DFT results

rhombohedral FeO<sub>11</sub>P<sub>3</sub>Si in R-3c, #167 (at 300 K) was studied in r2SCAN+U, where its frequency at which the normalised accumulated lattice thermal conductivity for 100 nm crystallites reaches 50% equals 68 cm^-1 and its frequency at which the normalised accumulated lattice thermal conductivity for 100 nm crystallites reaches 90% equals 236 cm^-1. huntite-type Al<sub>3</sub>B<sub>4</sub>O<sub>12</sub>Tm (at 300 K) was studied in r²SCAN, where its frequency at which the normalised accumulated lattice thermal conductivity for 100 nm crystallites reaches 50% equals 143 cm^-1 and its frequency at which the normalised accumulated lattice thermal conductivity for 100 nm crystallites reaches 90% equals 335 cm^-1. trigonal Al<sub>2</sub>CaGe<sub>2</sub>O<sub>8</sub> in P-3, #147 (at 300 K) was studied in r²SCAN, where its frequency at which the normalised accumulated lattice thermal conductivity for 100 nm crystallites reaches 50% equals 86 cm^-1 and its frequency at which the normalised accumulated lattice thermal conductivity for 100 nm crystallites reaches 90% equals 265 cm^-1. alpha-quartz-type GaAsO4 in P3121 (at 600 K) was studied in r²SCAN, where its frequency at which the normalised accumulated lattice thermal conductivity for 100 nm crystallites reaches 50% equals 53 cm^-1 and its frequency at which the normalised accumulated lattice thermal conductivity for 100 nm crystallites reaches 90% equals 145 cm^-1. Dy3CuSnSe7 in P63 (at 300 K) was studied in r²SCAN, where its frequency at which the normalised accumulated lattice thermal conductivity for 100 nm crystallites reaches 50% equals 33 cm^-1 and its frequency at which the normalised accumulated lattice thermal conductivity for 100 nm crystallites reaches 90% equals 98 cm^-1. Within r2SCAN+U, KV(SO4)2 in R-3 (at 300 K) is found to have a frequency at which the normalised accumulated lattice thermal conductivity for 100 nm crystallites reaches 50% of 86 cm^-1 and a frequency at which the normalised accumulated lattice thermal conductivity for 100 nm crystallites reaches 90% of 337 cm^-1. orthorhombic Ba<sub>3</sub>F<sub>10</sub>Nb in Cmcm, #63 (at 300 K) was studied in r²SCAN, where its frequency at which the normalised accumulated lattice thermal conductivity for 100 nm crystallites reaches 50% equals 51 cm^-1 and its frequency at which the normalised accumulated lattice thermal conductivity for 100 nm crystallites reaches 90% equals 351 cm^-1. Within r2SCAN+rVV10, Al2Se3 in Cc (at 300 K) is found to have a frequency at which the normalised accumulated lattice thermal conductivity for 100 nm crystallites reaches 50% of 54 cm^-1 and a frequency at which the normalised accumulated lattice thermal conductivity for 100 nm crystallites reaches 90% of 123 cm^-1.